Li2O in Fm-3m by r2SCAN+D3(BJ)-ATM => conventional cell volume (12 atoms) 93.89 Å³
elpasolite CuKCs2F6 by r2SCAN+rVV10 => unit cell volume (Z = 4) 698.5 Å³, volume per atom 17.46 Å³
Be3ZnP2N6 in P1 by r2SCAN => unit-cell volume 101.4 Å³, number of atoms in the cell 12, volume per atom 8.450 Å³
PtTe (platinum telluride) in Cmcm by PBEsol => unit cell volume 173.4 Å³, number of atoms in the cell 8
KCsGe2I6 in R3m by PET-OMAD-S (machine-learned potential) => cell volume V (hexagonal axes) 1218 Å³, number of formula units Z 3
Zr4CO in Pnc2 by r2SCAN => unit cell volume 197.4 Å³, number of formula units Z 2
LaFeO3 in Pm-3m by PET-OMat-S (machine-learned potential) => cell volume V (5 atoms) 61.78 Å³, volume per atom 12.36 Å³
LiScTe2 in R3m by PBEsol => volume of the unit cell (hexagonal axes, Z = 3) 391.1 Å³, volume per atom 32.60 Å³